DFT results

## tetragonal In1 La2 Pd4 Sb3 in No. 115
DFT-r2SCAN results
convex hull distance ΔE_hull: 12 meV/atom
cohesive energy (E_coh): 4.39 eV atom⁻¹
N(E_F): 0.38 per eV per atom
γ_bare: 9.0 mJ/(mol K²)
calculated density: 8.66 g/cm3
energy of formation including the spin-orbit interaction: -0.957 eV atom⁻¹

## HgV4Te8 in F-43m
r2SCAN+rVV10 results
convex hull distance ΔE_hull: 51 meV/atom
cohesive energy (E_coh): 3.57 eV atom⁻¹
N(E_F): 0.30 per eV per atom
γ_bare: 9.4 mJ/(mol K²)
calculated density: 6.81 g/cm3
energy of formation including the spin-orbit interaction: -0.456 eV atom⁻¹

## rhombohedral As3 La4 in No. 166
r2SCAN+rVV10 results
convex hull distance ΔE_hull: 56 meV/atom
cohesive energy (E_coh): 5.24 eV atom⁻¹
N(E_F): 0.44 per eV per atom
γ_bare: 7.28 mJ/(mol K²)
calculated density: 5.73 g/cm3

## B19 TiAu
PBEsol+DMFT results
electronic heat capacity coefficient: 15.578 mJ/(mol K²)

## monoclinic Ce1 Li3 S6 U2 in No. 12
DFT-r2SCAN results
convex hull distance ΔE_hull: 52 meV/atom
cohesive energy (E_coh): 4.95 eV atom⁻¹
N(E_F): 0.12 per eV per atom
γ_bare: 3.5 mJ/(mol K²)
calculated density: 5.27 g/cm3
energy of formation including the spin-orbit interaction: -1.819 eV atom⁻¹

## tetragonal Cu2 Se4 Si1(101) in No. 121, 4.7 Å film
PBEsol+DMFT results
electronic heat capacity coefficient: 20.629 mJ/(mol K²)

## full-Heusler TaFe2Ga
PBEsol+DMFT results
electronic heat capacity coefficient: 0.800 mJ/(mol K²)

## tetragonal Co2 Sc3 Zn1 in No. 123
DFT-r2SCAN results
convex hull distance ΔE_hull: 0.0 meV/atom
cohesive energy (E_coh): 4.19 eV atom⁻¹
N(E_F): 0.46 per eV per atom
γ_bare: 6.48 mJ/(mol K²)
calculated density: 5.30 g/cm3

## tetragonal Ga2 Ni9 Ru1 in No. 123
DFT-r2SCAN results
convex hull distance ΔE_hull: 31 meV/atom
cohesive energy (E_coh): 4.64 eV atom⁻¹
N(E_F): 0.69 per eV per atom
γ_bare: 19.6 mJ/(mol K²)
calculated density: 9.46 g/cm3

## tetragonal Co1 Ir1 Ti2 in No. 123
DFT-r2SCAN results
convex hull distance ΔE_hull: 14 meV/atom
cohesive energy (E_coh): 6.02 eV atom⁻¹
N(E_F): 0.58 per eV per atom
γ_bare: 5.48 mJ/(mol K²)
calculated density: 10.1 g/cm3
energy of formation including the spin-orbit interaction: -0.720 eV atom⁻¹

## tetragonal Hf1 Mn4 P2 in No. 136
PBEsol+DMFT results
electronic heat capacity coefficient: 24.703 mJ/(mol K²)

## CoNi2Zn in R-3m
PBEsol+DMFT results
electronic heat capacity coefficient: 53.32 mJ/(mol K²)

## La3MgAl2O9 in P-3m1
DFT-r2SCAN results
convex hull distance ΔE_hull: 77 meV/atom
cohesive energy (E_coh): 6.44 eV atom⁻¹
N(E_F): 0.42 per eV per atom
γ_bare: 14.8 mJ/(mol K²)
calculated density: 6.30 g/cm3

## orthorhombic Mg1 Mo1 O6 Te1 in No. 18
r2SCAN+rVV10 results
constant-volume heat capacity (Cv, 50 K): 28.8 J/(mol K)
constant-volume heat capacity (Cv, 100 K): 73.8 J/(mol K)
constant-volume heat capacity (Cv, 200 K): 135.0 J/(mol K)
constant-volume heat capacity (Cv, 298 K): 167.4 J/(mol K)
constant-volume heat capacity (Cv, 600 K): 205.2 J/(mol K)
constant-volume heat capacity (Cv, 1000 K): 216.9 J/(mol K)

## trigonal Ba1 Bi2 O6 in No. 162
DFT-r2SCAN results
lowest Γ-point phonon frequency excluding acoustic modes (imaginary reported as negative): 86.77 cm^-1
mean linear thermal expansivity at 300 K: 5.199 10⁻⁶/K
mean Gruneisen parameter ⟨γ⟩ (300 K): 0.568
isobaric heat capacity at 300 K: 182.16 J/(mol K)
absolute entropy at 298.15 K: 227.07 J/(mol K)

## Fe5Pd7 in C2/m
DFT-r2SCAN results
convex hull distance ΔE_hull: 34 meV/atom
cohesive energy (E_coh): 4.44 eV atom⁻¹
N(E_F): 0.63 per eV per atom
γ_bare: 17.8 mJ/(mol K²)
calculated density: 10.13 g/cm3

## tetragonal Cr2 Rh3 in No. 139, +4.5% shear strain between [110] and [001]
PBEsol+DMFT results
electronic heat capacity coefficient: 16.155 mJ/(mol K²)

## orthorhombic P1 Se1 V1 in No. 71, on the lattice of NbPSe
PBEsol+DMFT results
electronic heat capacity coefficient: 8.697 mJ/(mol K²)

## trigonal C1 N1 S2 Zr4 in No. 164
DFT-r2SCAN results
convex hull distance ΔE_hull: 42 meV/atom
cohesive energy (E_coh): 6.82 eV atom⁻¹
N(E_F): 0.37 per eV per atom
γ_bare: 6.96 mJ/(mol K²)
calculated density: 6.19 g/cm3

## Ba2VN3 in Cmce
DFT-r2SCAN results
constant-volume heat capacity (Cv, 50 K): 34.8 J/(mol K)
constant-volume heat capacity (Cv, 100 K): 66.6 J/(mol K)
constant-volume heat capacity (Cv, 200 K): 102.0 J/(mol K)
constant-volume heat capacity (Cv, 298 K): 120.0 J/(mol K)
constant-volume heat capacity (Cv, 600 K): 139.8 J/(mol K)
constant-volume heat capacity (Cv, 1000 K): 145.8 J/(mol K)

## orthorhombic Hf2 O8 Ti1 Zr1 in No. 65
DFT-PBEsol results
lowest Γ-point phonon frequency excluding acoustic modes (imaginary reported as negative): 80.86 cm^-1
mean linear thermal expansivity at 300 K: 3.678 10⁻⁶/K
mean Gruneisen parameter ⟨γ⟩ (300 K): 0.904
isobaric heat capacity at 300 K: 231.4 J/(mol K)
absolute entropy at 298.15 K: 230.8 J/(mol K)

## trigonal Al1 Ga1 N2 in No. 156
PET-OMAD-S (machine-learned potential) results
lowest Γ-point phonon frequency excluding acoustic modes (imaginary reported as negative): 173.3 cm^-1
mean linear thermal expansivity at 300 K: 3.207 10⁻⁶/K
linear thermal expansivity normal to the c-axis at 300 K: 2.543 10⁻⁶/K
linear expansion coefficient α_∥c at 300 K: 4.534 10⁻⁶/K
mean Gruneisen parameter ⟨γ⟩ (300 K): 0.719
isobaric heat capacity at 300 K: 67.00 J/(mol K)

## tetragonal Cu1 Se4 Sr1 Te2 in No. 121
r2SCAN+rVV10 results
convex hull distance ΔE_hull: 88 meV/atom
cohesive energy (E_coh): 3.32 eV atom⁻¹
N(E_F): 0.42 per eV per atom
γ_bare: 7.92 mJ/(mol K²)
calculated density: 5.76 g/cm3
energy of formation including the spin-orbit interaction: -0.581 eV atom⁻¹

## orthorhombic Al1 Cu1 Ti1 in No. 63
DFT-r2SCAN results
convex hull distance ΔE_hull: 48 meV/atom
cohesive energy (E_coh): 4.41 eV atom⁻¹
N(E_F): 0.48 per eV per atom
γ_bare: 3.39 mJ/(mol K²)
calculated density: 5.35 g/cm3

## orthorhombic Cu2 Sc3 Y1 in No. 26
DFT-r2SCAN results
convex hull distance ΔE_hull: 62 meV/atom
cohesive energy (E_coh): 4.13 eV atom⁻¹
N(E_F): 0.87 per eV per atom
γ_bare: 12.36 mJ/(mol K²)
calculated density: 4.53 g/cm3

## MgCuSn2As4 in I-4
r2SCAN+rVV10 results
convex hull distance ΔE_hull: 63 meV/atom
cohesive energy (E_coh): 3.32 eV atom⁻¹
N(E_F): 0.43 per eV per atom
γ_bare: 8.08 mJ/(mol K²)
calculated density: 5.10 g/cm3
energy of formation including the spin-orbit interaction: -0.175 eV atom⁻¹

## monoclinic Fe2C2N3H3F5 in No. 15
DFT-r2SCAN results
convex hull distance ΔE_hull: 98 meV/atom
cohesive energy (E_coh): 4.57 eV atom⁻¹
N(E_F): 0.17 per eV per atom
γ_bare: 6.0 mJ/(mol K²)
calculated density: 2.85 g/cm3

## tetragonal Si3 W5 in No. 140
DFT-r2SCAN results
phonon entropy at 50 K: 18.4 J/(mol K)
phonon entropy at 100 K: 71.2 J/(mol K)
phonon entropy at 200 K: 163.2 J/(mol K)
phonon entropy at 298 K: 231.2 J/(mol K)
phonon entropy at 600 K: 361.6 J/(mol K)
phonon entropy at 1000 K: 461.6 J/(mol K)
measured: standard entropy 59.1 cal/(mol K) (298 K)

## rhombohedral Li1 Pa3 Se8 Tl4 in No. 166
r2SCAN+rVV10 results
convex hull distance ΔE_hull: 37 meV/atom
cohesive energy (E_coh): 4.49 eV atom⁻¹
N(E_F): 0.33 per eV per atom
γ_bare: 12.3 mJ/(mol K²)
calculated density: 7.77 g/cm3
energy of formation including the spin-orbit interaction: -1.131 eV atom⁻¹

## CoNi9Al2 in P-1
DFT-r2SCAN results
convex hull distance ΔE_hull: 78 meV/atom
cohesive energy (E_coh): 4.69 eV atom⁻¹
N(E_F): 0.90 per eV per atom
γ_bare: 25.6 mJ/(mol K²)
calculated density: 8.15 g/cm3

## Sc4Ge2O in I4/mmm
DFT-r2SCAN results
phonon entropy at 50 K: 15.4 J/(mol K)
phonon entropy at 100 K: 63.0 J/(mol K)
phonon entropy at 200 K: 148.4 J/(mol K)
phonon entropy at 298 K: 207.9 J/(mol K)
phonon entropy at 600 K: 323.4 J/(mol K)
phonon entropy at 1000 K: 410.9 J/(mol K)

## wakefieldite (YVO4)
DFT-r2SCAN results
mean linear thermal expansivity at 300 K: 3.812 10⁻⁶/K
mean Gruneisen parameter ⟨γ⟩ (300 K): 0.690
isobaric heat capacity at 300 K: 110.76 J/(mol K)
absolute entropy at 298.15 K: 113.04 J/(mol K)
measured: linear thermal expansion coefficient 7.3 10⁻⁶/K, heat capacity 115 J/(mol K) (zircon, 298 K)